Calculated properties

| Compound | Symmetry | Theory | Result |
|---|---|---|---|
| SrCd3O4 | Pm-3m | PBE+D3(BJ) | volume of the unit cell (Z = 1) 115.1 Å³ |
| Hg₄S₂SeTe | P4̄m2 | r2SCAN | unit cell volume 234.2 Å³; number of formula units Z 1 |
| Sr₂Ga₂Ge | C2/m | r2SCAN | unit cell volume 542.0 Å³; number of atoms in the cell 20; volume per atom 27.10 Å³ |
| tetradymite-type Sb₂Te₂Se | - | vdW-DF2 | unit cell volume (hexagonal axes, 15 atoms) 541.2 Å³ |
| CdMg₇O₈ | P3m1 | r2SCAN | unit cell volume 197.1 Å³; number of formula units Z 1; volume per atom 12.32 Å³ |
| Sn₂Ge₃S₅ | Immm | PET-OMAD-S (machine-learned potential) | unit-cell volume 417.2 Å³; number of formula units Z 2 |
| ScFeAu₄ | P4/mmm | HSE06 | cell volume V (6 atoms) 104.0 Å³ |
| ZrWN₂ | P6̄ | r2SCAN | unit cell volume (Z = 3) 141.2 Å³ |
| TiTaNb₂C₄ | I4̄m2 | PBEsol | unit-cell volume (16 atoms) 171.8 Å³; volume per atom 10.74 Å³ |
| FeB-type TiSi | Pnma | PBEsol | volume of the unit cell (8 atoms) 116.4 Å³ |
| BaSr₂Ga | P4/mmm | BLYP | unit-cell volume (Z = 1) 182.2 Å³; volume per atom 45.56 Å³ |
| ordered Ge₀.₅Sn₀.₅O₂ | C2 | SevenNet-0 (machine-learned potential) | unit cell volume (24 atoms) 464.6 Å³; volume per atom 19.36 Å³ |